DFT results

According to DFT (r2SCAN), crystalline Mo3Ni on amorphous Al2O3 with 7 O/nm² between them (remark: a learned potential made the glass; this method failed its lab check) has an effective workfunction Φ_eff of 4.840 eV.